Computed values

At the GGA-PBEsol level, AlBAs2 in P-4m2 shows a mean coefficient of linear thermal expansion at T = 300 K of 4.805 10⁻⁶/K, a Grüneisen parameter at 300 K of 0.732, a constant-pressure heat capacity at 300 K of 81.80 J/(mol K) and an entropy at 298.15 K of 90.08 J/(mol K).
According to GGA-PBE, Nb1 Ta1 in Pm3̄m has a mean coefficient of linear thermal expansion at T = 300 K of 7.276 10⁻⁶/K, a Grüneisen parameter at 300 K of 1.748, a constant-pressure heat capacity at 300 K of 50.70 J/(mol K) and an entropy at 298.15 K of 78.58 J/(mol K).
At the GGA-PBEsol level, Hf1 N2 Zr1 in P4/mmm shows a mean coefficient of linear thermal expansion at T = 300 K of 6.104 10⁻⁶/K, a Grüneisen parameter at 300 K of 1.808, a constant-pressure heat capacity at 300 K of 79.96 J/(mol K) and an entropy at 298.15 K of 81.60 J/(mol K).
At the PET-OMAD-S (machine-learned potential) level, antiperovskite Sc₃SnC shows a mean coefficient of linear thermal expansion at T = 300 K of 7.901 10⁻⁶/K, a Grüneisen parameter at 300 K of 1.233, a constant-pressure heat capacity at 300 K of 108.30 J/(mol K) and an entropy at 298.15 K of 125.65 J/(mol K).